First-principles data

OTl₂ (space group R3̄m, no. 166) | r2SCAN+rVV10 | ΔE_hull: 0.0 meV/atom | E_coh per atom: 3.20 eV atom⁻¹ | calculated density: 10.4 g cm⁻³ | energy of formation including the spin-orbit interaction: -0.602 eV atom⁻¹; vs experiment: cohesive energy 2.69 eV per atom (heats of formation), density 10.36 g/cm³ (rhombohedral), formation enthalpy -42.7 kcal/mol, or -0.617 eV/atom (298 K)
Bi2Te2Se on WSe2 | r2SCAN+rVV10 | binding energy between the layers: 15.3 meV/Å^2 | vertical distance between the layers: 3.62 Å
stannite CdCu₂SiTe₄ (space group I4̄2m, no. 121), free holes | HSE06 + SOC | maximum S²σ/τ at 600 K for abs(S) ≥ 100 μV/K: 17 ×10¹⁰ W/(m K² s) | maximum S²σ/τ at 900 K for abs(S) ≥ 100 μV/K: 36 ×10¹⁰ W/(m K² s)
Al₃GaN₂P₂ (space group P3m1, no. 156), +4.5% biaxial strain in the (0001) plane | mBJ | calculated band-gap energy: 0.6 eV
C₃₂H₂₂CuF₂N₆S₄ (space group C2/m, no. 12) | HSE | calculated E_g (direct): 2.04 eV
CsTl2SrCl5 (space group Immm) | r2SCAN+rVV10 | ΔE_hull: 86 meV/atom | E_coh per atom: 3.51 eV atom⁻¹ | calculated density: 4.19 g cm⁻³ | energy of formation including the spin-orbit interaction: -1.920 eV atom⁻¹
Sr8CaCu4Re3O24 (space group Pm-3m) | r2SCAN shifted to the HSE06 gap | direct-transition absorption coefficient α(589 nm): 0.00 per μm | theoretical maximum power conversion efficiency of a 0.5 μm thick solar cell from direct absorption: 20.4 %
Cmcm ScGe(010) on P4/mmm TiAlN2(001) [rock salt (100)] | r2SCAN+rVV10 | W_sep: 1.61 J m-2 | minimum distance across the interface d_min: 2.42 Å | CPD: 1.37 eV
IrSnZr (space group F4̄3m, no. 216) | r²SCAN | bare Drude plasma energy: 3.75 eV | lowest volume plasmon energy E_p: 15.11 eV | fraction of incident sunlight absorbed by an opaque specimen: 57 % | visible light transmission (VLT) through a 10 nm film: 34 % | mean ε2 over 800–2500 nm (interband only, no Drude term): 6.4
In₂S₂Se₂Zn (space group P1, no. 1), point defect Va_Zn | r2SCAN+rVV10 with HSE06 band edges (remark: further charges may be stable) | PL FWHM (300 K, electron capture, initial charge -1): 0.33 eV
CuRb₂S₄Ta (space group Fddd, no. 70), (100)-oriented surface, 6.9 Å film | rev-vdW-DF2 | electron work function: 3.9 eV
Ge₄La₂Pd₃Zn (space group P4̄m2, no. 115) | r²SCAN | ρλ figure of merit along the worst transport axis: 29.2 ×10⁻¹⁶ Ω m²